Calculated properties

r2SCAN+U predicts that Na2Ni3O5 (space group P-1, no. 2) has a unit-cell volume (20 atoms) of 192.8 Å³.